Within DFT (r2SCAN), Rb3KAg2H6 [P-3m1] is found to have an electron mass (in the ab plane) of 1.1 m_e and an electron mass (along c) of 3.1 m_e. BiHo2Tl3Te6 [No. 12] was studied in r2SCAN+rVV10, where its electron mass (along [10−1]) equals 0.11 m_e, its electron mass (along b) equals 0.53 m_e and its electron mass (at 5° from [101]) equals 0.57 m_e. Within r2SCAN+U+rVV10, Fe2TlCl6 [No. 5] is found to have an electron mass (along c) of 4.2 m_e. Within r2SCAN+rVV10, C10H8Cl2CuN2 [No. 2] is found to have an electron mass (at 19° from the normal to the ac plane) of 5.2 m_e and an electron mass (at 12° from [1−11]) of 15 m_e. Hf2EuSrO6 [No. 65] was studied in DFT (r2SCAN), where its electron mass (along c) equals 0.37 m_e, its electron mass (along b) equals 0.39 m_e and its electron mass (along a) equals 1.3 m_e. Within r2SCAN+rVV10, (H3O)2SiF6·2H2O [No. 14] is found to have an electron mass (along b) of 0.57 m_e and an electron mass (across that direction) of 0.55 m_e. Within r2SCAN+U+rVV10, CrHgSbCl6 [No. 149] is found to have an electron mass (in the ab plane) of 18 m_e and an electron mass (along c) of 9.5 m_e. K3Dy2TmSe6 [C2/m] was studied in r2SCAN+rVV10, where its electron mass (along a) equals 0.45 m_e, its electron mass (along b) equals 0.45 m_e and its electron mass (normal to the ab plane) equals 0.71 m_e. KCsTeF6 [No. 143] was studied in DFT (r2SCAN), where its electron mass (in the ab plane) equals 1.8 m_e and its electron mass (along c) equals 1.1 m_e. PrBS3 [No. 33] was studied in DFT (r2SCAN), where its electron mass (along c) equals 2.2 m_e, its electron mass (along a) equals 2.6 m_e and its electron mass (along b) equals 4.0 m_e. Within r2SCAN+rVV10, C16H16BrF3O2 [No. 4] is found to have an electron mass (along b) of 5.7 m_e. PuPtAcO6 [No. 163] was studied in DFT (r2SCAN), where its electron mass (in the ab plane) equals 23 m_e and its electron mass (along c) equals 48 m_e. Within r2SCAN+U, Mn2CoSr4O9 [No. 1] is found to have an electron mass (at 24° from [10−1]) of 14 m_e, an electron mass (at 9° from [101]) of 29 m_e and an electron mass (at 17° from the normal to the ac plane) of 30 m_e. Within DFT (r2SCAN), SrPtP2O8 [No. 12] is found to have an electron mass (along b) of 0.82 m_e, an electron mass (at 3° from [10−1]) of 4.4 m_e and an electron mass (along [101]) of 23 m_e. Sr3Na3Sb2P [No. 189] was studied in r2SCAN+rVV10, where its electron mass (in the ab plane) equals 1.1 m_e and its electron mass (along c) equals 0.16 m_e. Within r2SCAN+rVV10, NaSn3SbTe5 [R3m] is found to have an electron mass (in the ab plane) of 0.19 m_e and an electron mass (along c) of 0.95 m_e. rhodium disulphide (RhS2) [No. 62] was studied in DFT (r2SCAN), where its electron mass (along c) equals 0.82 m_e, its electron mass (along a) equals 1.1 m_e and its electron mass (along b) equals 1.6 m_e. Within r2SCAN+U, V4O7F5 [No. 1] is found to have an electron mass (along b) of 0.97 m_e. Cu3NiO9P2 [No. 14] was studied in r2SCAN+U, where its electron mass (at 17° from the normal to the ab plane) equals 12 m_e and its electron mass (at 17° from a) equals 27 m_e. RhBaCsO3 [No. 12] was studied in DFT (r2SCAN), where its electron mass (along b) equals 3.5 m_e, its electron mass (at 17° from a) equals 16 m_e and its electron mass (at 17° from the normal to the ab plane) equals 31 m_e. Within r2SCAN+U, CrV2MoO6 [R3] is found to have an electron mass (along c) of 42 m_e. ordered Cs0.5K1.5NaBi [No. 156] was studied in r2SCAN+rVV10, where its electron mass (in the ab plane) equals 0.11 m_e and its electron mass (along c) equals 0.16 m_e. CsNH2 [No. 1] was studied in DFT (r2SCAN), where its electron mass (at 9° from [110]) equals 0.46 m_e and its electron mass (across that direction) equals 0.41 m_e. C12H8F3N3O [No. 2] was studied in r2SCAN+rVV10, where its electron mass (at 10° from the normal to the bc plane) equals 7.2 m_e and its electron mass (at 7° from the normal to the ab plane) equals 28 m_e.